Computed values

Al4Cr2O9 in P-3c1, no. 165 was studied in r2SCAN+U, where its phonon free energy Fph(50 K) equals 88 meV/atom, its phonon free energy Fph(100 K) equals 88 meV/atom, its phonon free energy Fph(200 K) equals 85 meV/atom, its phonon free energy Fph(298 K) equals 76 meV/atom, its phonon free energy Fph(600 K) equals 18 meV/atom and its phonon free energy Fph(1000 K) equals -112 meV/atom. Within r2SCAN+U+rVV10, Mn3PtO8 in R-3m, no. 166 is found to have a phonon free energy Fph(50 K) of 80 meV/atom, a phonon free energy Fph(100 K) of 79 meV/atom, a phonon free energy Fph(200 K) of 74 meV/atom, a phonon free energy Fph(298 K) of 62 meV/atom and a phonon free energy Fph(1000 K) of -152 meV/atom. Within r²SCAN, ZnAlON in Pca21, no. 29 is found to have a phonon free energy Fph(50 K) of 79 meV/atom, a phonon free energy Fph(100 K) of 78 meV/atom, a phonon free energy Fph(200 K) of 72 meV/atom, a phonon free energy Fph(298 K) of 59 meV/atom, a phonon free energy Fph(600 K) of -14 meV/atom and a phonon free energy Fph(1000 K) of -165 meV/atom. Within r²SCAN, thenardite (Na2SO4) in Fddd is found to have a phonon free energy Fph(50 K) of 81 meV/atom, a phonon free energy Fph(100 K) of 79 meV/atom, a phonon free energy Fph(200 K) of 68 meV/atom, a phonon free energy Fph(298 K) of 50 meV/atom, a phonon free energy Fph(600 K) of -38 meV/atom and a phonon free energy Fph(1000 K) of -207 meV/atom. Within r²SCAN, Mg2VN3 in Cmc21, no. 36 is found to have a phonon free energy Fph(50 K) of 81 meV/atom, a phonon free energy Fph(100 K) of 80 meV/atom, a phonon free energy Fph(200 K) of 75 meV/atom, a phonon free energy Fph(298 K) of 63 meV/atom, a phonon free energy Fph(600 K) of -6 meV/atom and a phonon free energy Fph(1000 K) of -151 meV/atom. Within r²SCAN, ZnInGaSeS3 in P1, no. 1 is found to have a phonon free energy Fph(50 K) of 36 meV/atom, a phonon free energy Fph(100 K) of 32 meV/atom, a phonon free energy Fph(200 K) of 14 meV/atom, a phonon free energy Fph(298 K) of -14 meV/atom, a phonon free energy Fph(600 K) of -143 meV/atom and a phonon free energy Fph(1000 K) of -373 meV/atom. Within r²SCAN, CuV(PO4)2 in P21/m, no. 11 is found to have a phonon free energy Fph(50 K) of 92 meV/atom, a phonon free energy Fph(100 K) of 91 meV/atom, a phonon free energy Fph(200 K) of 84 meV/atom, a phonon free energy Fph(298 K) of 71 meV/atom, a phonon free energy Fph(600 K) of 1 meV/atom and a phonon free energy Fph(1000 K) of -143 meV/atom. Sr4Mn3O8Cl2 in I4/mmm, no. 139 was studied in r2SCAN+U+rVV10, where its phonon free energy Fph(50 K) equals 54 meV/atom, its phonon free energy Fph(100 K) equals 52 meV/atom, its phonon free energy Fph(200 K) equals 41 meV/atom, its phonon free energy Fph(298 K) equals 22 meV/atom, its phonon free energy Fph(600 K) equals -77 meV/atom and its phonon free energy Fph(1000 K) equals -265 meV/atom. Within r²SCAN, oxide argyrodite Li6O(PO4)Br is found to have a phonon free energy Fph(50 K) of 78 meV/atom, a phonon free energy Fph(100 K) of 77 meV/atom, a phonon free energy Fph(200 K) of 69 meV/atom, a phonon free energy Fph(298 K) of 54 meV/atom, a phonon free energy Fph(600 K) of -25 meV/atom and a phonon free energy Fph(1000 K) of -183 meV/atom. NiZrTeO6 in P-31c was studied in r2SCAN+U, where its phonon free energy Fph(50 K) equals 70 meV/atom, its phonon free energy Fph(100 K) equals 69 meV/atom, its phonon free energy Fph(200 K) equals 60 meV/atom, its phonon free energy Fph(298 K) equals 45 meV/atom, its phonon free energy Fph(600 K) equals -38 meV/atom and its phonon free energy Fph(1000 K) equals -202 meV/atom. Within r²SCAN, Ca2MgRuO6 in P21/c is found to have a phonon free energy Fph(50 K) of 64 meV/atom, a phonon free energy Fph(100 K) of 63 meV/atom, a phonon free energy Fph(200 K) of 55 meV/atom, a phonon free energy Fph(298 K) of 40 meV/atom, a phonon free energy Fph(600 K) of -44 meV/atom and a phonon free energy Fph(1000 K) of -211 meV/atom. Within r2SCAN+rVV10, lithium tartrate in C2221, no. 20 is found to have a phonon free energy Fph(50 K) of 169 meV/atom, a phonon free energy Fph(100 K) of 168 meV/atom, a phonon free energy Fph(200 K) of 163 meV/atom, a phonon free energy Fph(298 K) of 153 meV/atom and a phonon free energy Fph(600 K) of 102 meV/atom. Within r2SCAN+U, Na3Mn2SbO6 in C2/m, no. 12 is found to have a phonon free energy Fph(50 K) of 57 meV/atom, a phonon free energy Fph(100 K) of 56 meV/atom, a phonon free energy Fph(200 K) of 47 meV/atom, a phonon free energy Fph(298 K) of 30 meV/atom, a phonon free energy Fph(600 K) of -62 meV/atom and a phonon free energy Fph(1000 K) of -239 meV/atom. Within r2SCAN+rVV10, SrAg2SiSe3S in P1, no. 1 is found to have a phonon free energy Fph(50 K) of 28 meV/atom, a phonon free energy Fph(100 K) of 21 meV/atom, a phonon free energy Fph(200 K) of -4 meV/atom, a phonon free energy Fph(298 K) of -41 meV/atom, a phonon free energy Fph(600 K) of -195 meV/atom and a phonon free energy Fph(1000 K) of -459 meV/atom. Within r²SCAN, MnPd3O8 in R-3m, no. 166 is found to have a phonon free energy Fph(50 K) of 79 meV/atom, a phonon free energy Fph(100 K) of 78 meV/atom, a phonon free energy Fph(200 K) of 72 meV/atom, a phonon free energy Fph(298 K) of 60 meV/atom, a phonon free energy Fph(600 K) of -10 meV/atom and a phonon free energy Fph(1000 K) of -157 meV/atom. Within r²SCAN, BiAlS2 in C2/c, no. 15 is found to have a phonon free energy Fph(50 K) of 39 meV/atom, a phonon free energy Fph(100 K) of 34 meV/atom, a phonon free energy Fph(200 K) of 16 meV/atom, a phonon free energy Fph(298 K) of -12 meV/atom, a phonon free energy Fph(600 K) of -139 meV/atom and a phonon free energy Fph(1000 K) of -366 meV/atom. Within r²SCAN, Lu2Zr2O7 in C2/m, no. 12 is found to have a phonon free energy Fph(50 K) of 61 meV/atom, a phonon free energy Fph(100 K) of 59 meV/atom, a phonon free energy Fph(200 K) of 47 meV/atom, a phonon free energy Fph(298 K) of 28 meV/atom, a phonon free energy Fph(600 K) of -69 meV/atom and a phonon free energy Fph(1000 K) of -254 meV/atom. CaPdF6 in R-3, no. 148 was studied in r²SCAN, where its phonon free energy Fph(50 K) equals 54 meV/atom, its phonon free energy Fph(100 K) equals 51 meV/atom, its phonon free energy Fph(200 K) equals 38 meV/atom, its phonon free energy Fph(298 K) equals 16 meV/atom, its phonon free energy Fph(600 K) equals -89 meV/atom and its phonon free energy Fph(1000 K) equals -285 meV/atom. Within r²SCAN, BaSrLaBiO6 in Pc is found to have a phonon free energy Fph(50 K) of 48 meV/atom, a phonon free energy Fph(100 K) of 46 meV/atom, a phonon free energy Fph(200 K) of 31 meV/atom, a phonon free energy Fph(298 K) of 8 meV/atom, a phonon free energy Fph(600 K) of -103 meV/atom and a phonon free energy Fph(1000 K) of -307 meV/atom. iodide sodalite (Na4Al3Si3O12I) was studied in r²SCAN, where its phonon free energy Fph(50 K) equals 82 meV/atom, its phonon free energy Fph(100 K) equals 80 meV/atom, its phonon free energy Fph(200 K) equals 70 meV/atom, its phonon free energy Fph(298 K) equals 53 meV/atom, its phonon free energy Fph(600 K) equals -31 meV/atom and its phonon free energy Fph(1000 K) equals -195 meV/atom. Within r2SCAN+U, monoclinic FeAsO4 in P21/c is found to have a phonon free energy Fph(50 K) of 75 meV/atom, a phonon free energy Fph(100 K) of 74 meV/atom, a phonon free energy Fph(200 K) of 65 meV/atom, a phonon free energy Fph(298 K) of 50 meV/atom, a phonon free energy Fph(600 K) of -33 meV/atom and a phonon free energy Fph(1000 K) of -196 meV/atom. C4H6CaN6O8P2 in P21/c, no. 14 was studied in r2SCAN+rVV10, where its phonon free energy Fph(50 K) equals 166 meV/atom, its phonon free energy Fph(100 K) equals 164 meV/atom, its phonon free energy Fph(200 K) equals 157 meV/atom, its phonon free energy Fph(298 K) equals 146 meV/atom, its phonon free energy Fph(600 K) equals 88 meV/atom and its phonon free energy Fph(1000 K) equals -30 meV/atom. Sn(AsO4)F in Pnma was studied in r²SCAN, where its phonon free energy Fph(50 K) equals 72 meV/atom, its phonon free energy Fph(100 K) equals 70 meV/atom, its phonon free energy Fph(200 K) equals 60 meV/atom, its phonon free energy Fph(298 K) equals 42 meV/atom, its phonon free energy Fph(600 K) equals -47 meV/atom and its phonon free energy Fph(1000 K) equals -219 meV/atom. Within r²SCAN, Gd3Sb5O12 in I-43m, no. 217 is found to have a phonon free energy Fph(50 K) of 56 meV/atom, a phonon free energy Fph(100 K) of 53 meV/atom, a phonon free energy Fph(200 K) of 40 meV/atom, a phonon free energy Fph(298 K) of 19 meV/atom, a phonon free energy Fph(600 K) of -83 meV/atom and a phonon free energy Fph(1000 K) of -276 meV/atom. Within r²SCAN, Sc3FeC4 in Immm, no. 71 is found to have a phonon free energy Fph(50 K) of 77 meV/atom, a phonon free energy Fph(100 K) of 76 meV/atom, a phonon free energy Fph(200 K) of 70 meV/atom, a phonon free energy Fph(298 K) of 58 meV/atom, a phonon free energy Fph(600 K) of -14 meV/atom and a phonon free energy Fph(1000 K) of -164 meV/atom. nickel disilicide in Fm-3m, no. 225 was studied in r²SCAN, where its phonon free energy Fph(50 K) equals 53 meV/atom, its phonon free energy Fph(100 K) equals 51 meV/atom, its phonon free energy Fph(200 K) equals 43 meV/atom, its phonon free energy Fph(298 K) equals 25 meV/atom, its phonon free energy Fph(600 K) equals -68 meV/atom and its phonon free energy Fph(1000 K) equals -248 meV/atom. Within r²SCAN, SrPtIrO6 in P312, no. 149 is found to have a phonon free energy Fph(50 K) of 67 meV/atom, a phonon free energy Fph(100 K) of 65 meV/atom, a phonon free energy Fph(200 K) of 55 meV/atom, a phonon free energy Fph(298 K) of 38 meV/atom, a phonon free energy Fph(600 K) of -51 meV/atom and a phonon free energy Fph(1000 K) of -224 meV/atom. stibnite antimony trisulfide in Pnma, no. 62 was studied in r2SCAN+rVV10, where its phonon free energy Fph(50 K) equals 31 meV/atom, its phonon free energy Fph(100 K) equals 26 meV/atom, its phonon free energy Fph(200 K) equals 5 meV/atom, its phonon free energy Fph(298 K) equals -27 meV/atom, its phonon free energy Fph(600 K) equals -167 meV/atom and its phonon free energy Fph(1000 K) equals -412 meV/atom. CoGaAlO4 in P41, no. 76 was studied in r2SCAN+U, where its phonon free energy Fph(50 K) equals 77 meV/atom, its phonon free energy Fph(100 K) equals 76 meV/atom, its phonon free energy Fph(200 K) equals 70 meV/atom, its phonon free energy Fph(298 K) equals 58 meV/atom, its phonon free energy Fph(600 K) equals -12 meV/atom and its phonon free energy Fph(1000 K) equals -161 meV/atom. K2ThSeS2 in C2/m was studied in r2SCAN+rVV10, where its phonon free energy Fph(50 K) equals 26 meV/atom, its phonon free energy Fph(100 K) equals 21 meV/atom, its phonon free energy Fph(200 K) equals -1 meV/atom, its phonon free energy Fph(298 K) equals -34 meV/atom, its phonon free energy Fph(600 K) equals -181 meV/atom and its phonon free energy Fph(1000 K) equals -434 meV/atom. Within r²SCAN, Ba2HfOS3 in Immm, no. 71 is found to have a phonon free energy Fph(50 K) of 33 meV/atom, a phonon free energy Fph(100 K) of 29 meV/atom, a phonon free energy Fph(200 K) of 9 meV/atom, a phonon free energy Fph(298 K) of -21 meV/atom, a phonon free energy Fph(600 K) of -157 meV/atom and a phonon free energy Fph(1000 K) of -395 meV/atom. MnGe(BO3)2 in R-3 was studied in r2SCAN+U, where its phonon free energy Fph(50 K) equals 103 meV/atom, its phonon free energy Fph(100 K) equals 103 meV/atom, its phonon free energy Fph(200 K) equals 97 meV/atom, its phonon free energy Fph(298 K) equals 87 meV/atom, its phonon free energy Fph(600 K) equals 25 meV/atom and its phonon free energy Fph(1000 K) equals -106 meV/atom.